{"formula": "ZnSr2As2", "sg": "Cmc2_1", "case": "conduction-band electrons", "xc": "HSE06 with spin–orbit coupling", "highest power factor over relaxation time (with a coefficient of at least 100 microvolt per K, 300 K) [×10¹⁰ W/(m K² s)]": 1.5, "highest power factor over relaxation time (with a coefficient of at least 100 microvolt per K, 600 K) [×10¹⁰ W/(m K² s)]": 9.4, "highest power factor over relaxation time (with a coefficient of at least 100 microvolt per K, 900 K) [×10¹⁰ W/(m K² s)]": 19}
{"formula": "Mo3InTe3", "sg": "P6_3/m", "case": "hole-type charge carriers", "xc": "r2SCAN with spin–orbit coupling", "remark": "The undoped crystal's own electrons and holes change the coefficient by 10 μV/K or more up to 10²⁰ per cm³ at 300 K, up to 10²⁰ at 600 K and up to 10²⁰ at 900 K, and the second set's often at heavier doping and lower temperature too. Those values, of which some even have their sign reversed, hang on the overlap, and on giving electrons and holes the same relaxation time. r2SCAN can close a real gap", "highest power factor over relaxation time (300 K) [×10¹⁰ W/(m K² s)]": 3.1, "highest power factor over relaxation time (600 K) [×10¹⁰ W/(m K² s)]": 0.11}
{"formula": "ZnCaSrAsP", "sg": "Cmc2_1", "case": "conduction-band electrons", "xc": "HSE06 with spin–orbit coupling", "highest power factor over relaxation time (300 K) [×10¹⁰ W/(m K² s)]": 3.9, "highest power factor over relaxation time (600 K) [×10¹⁰ W/(m K² s)]": 13, "highest power factor over relaxation time (900 K) [×10¹⁰ W/(m K² s)]": 25}
{"formula": "RbGeBr3", "sg": "Pna21", "case": "electrons", "xc": "HSE06 with spin–orbit coupling", "highest power factor over relaxation time (300 K) [×10¹⁰ W/(m K² s)]": 15, "highest power factor over relaxation time (600 K) [×10¹⁰ W/(m K² s)]": 46, "highest power factor over relaxation time (900 K) [×10¹⁰ W/(m K² s)]": 77}
{"formula": "K2Au2P2Se6", "sg": "C2/m", "case": "holes", "xc": "HSE06 with spin–orbit coupling", "highest power factor over relaxation time (300 K) [×10¹⁰ W/(m K² s)]": 11, "highest power factor over relaxation time (600 K) [×10¹⁰ W/(m K² s)]": 21, "highest power factor over relaxation time (900 K) [×10¹⁰ W/(m K² s)]": 30}
{"formula": "AlMnSi", "sg": "I4mm", "case": "hole-type charge carriers", "xc": "r2SCAN with spin–orbit coupling", "remark": "The undoped crystal's own electrons and holes change the coefficient by 10 μV/K or more up to 10¹⁸ per cm³ at 600 K and up to 10¹⁹ at 900 K, and the second set's often at heavier doping and lower temperature too. Those values, of which some even have their sign reversed, hang on the gap, and on giving electrons and holes the same relaxation time. HSE06 gives these bands a gap of 2.00 eV", "highest power factor over relaxation time (300 K) [×10¹⁰ W/(m K² s)]": 14, "highest power factor over relaxation time (600 K) [×10¹⁰ W/(m K² s)]": 31, "highest power factor over relaxation time (900 K) [×10¹⁰ W/(m K² s)]": 52}
{"formula": "BaS3", "sg": "P-42_1m", "case": "hole-type charge carriers", "xc": "HSE06 with spin–orbit coupling", "highest power factor over relaxation time (300 K) [×10¹⁰ W/(m K² s)]": 11, "highest power factor over relaxation time (600 K) [×10¹⁰ W/(m K² s)]": 33, "highest power factor over relaxation time (900 K) [×10¹⁰ W/(m K² s)]": 44}
{"formula": "kesterite ZnAg2GeSe4", "case": "hole-type charge carriers", "xc": "r2SCAN with spin–orbit coupling", "remark": "The undoped crystal's own electrons and holes change the coefficient by 10 μV/K or more up to 10¹⁹ per cm³ at 900 K, and the second set's often at heavier doping and lower temperature too. Those values, of which some even have their sign reversed, hang on the gap, and on giving electrons and holes the same relaxation time. r2SCAN usually makes a gap too narrow. HSE06 gives these bands a gap of 1.23 eV", "highest power factor over relaxation time (with a coefficient of at least 100 microvolt per K, 300 K) [×10¹⁰ W/(m K² s)]": 9.8}